Calculated properties

DFT (r2SCAN) run on GaAl2Ge (R3m, #160) finished: lattice constant a = 4.002 Å, lattice constant c = 16.29 Å, density = 4.328 g/cm³, mean distance to the nearest neighbour = 2.647 Å
DFT (r2SCAN) run on CdO (Fm-3m), S substituting for O, 1 in 16 finished: lattice constant a = 4.757 Å, mean distance from the doped site to its 6 nearest neighbours = 2.525 Å, change in volume per atom = 3.268 %